## Sc3B4 (space group Immm)
SG4 results
cell volume V: 163.9 Å³
number of atoms in the cell: 14